MoPd$_8$ [I4/mmm, no. 139] by PBEsol => unit cell volume 261.5 Å³, number of atoms in the cell 18, volume per atom 14.53 Å³
Mo$_3$VS$_8$ [Imm2, no. 44] by GFN1-xTB (tight binding) (remark: doubtful: it relaxed to a cell whose proportions differ from the given one's by over 8%) => unit cell volume 412.2 Å³, number of atoms in the cell 24
TmPt [Pm-3m, no. 221] by PBE => unit cell volume (Z = 1) 40.98 Å³
MgZnZr$_2$O$_6$ [Cm, no. 8] by r²SCAN => unit cell volume 220.2 Å³, number of atoms in the cell 20
Mg2CdZnO4 [I-42m] by r²SCAN => unit cell volume (16 atoms) 204.5 Å³, volume per atom 12.78 Å³
SrMn$_3$InAl$_7$Te$_{16}$ [P1, no. 1] by HSE06 => unit cell volume 939.7 Å³, number of atoms in the cell 28
ThCr2Si2-type TbFe2Ge2 [I4/mmm, #139] by PBEsol => unit cell volume (10 atoms) 154.1 Å³
ZrAg$_6$Al [P4/mmm, no. 123] by HSE06 => unit cell volume 144.9 Å³, number of formula units Z 1, volume per atom 18.11 Å³
beta-TeO$_3$ by r²SCAN => unit cell volume (hexagonal axes, 24 atoms) 275.6 Å³
Pd$_{16}$B$_3$ [C2/c, no. 15] by r²SCAN => unit cell volume 1056 Å³, number of formula units Z 4, volume per atom 13.90 Å³
LiNa5S6 [Amm2] by AM05 => unit cell volume (24 atoms) 527.2 Å³
Ba3PbS4 [Pm-3m] by r2SCAN+rVV10 => unit cell volume 248.4 Å³, number of atoms in the cell 8, volume per atom 31.05 Å³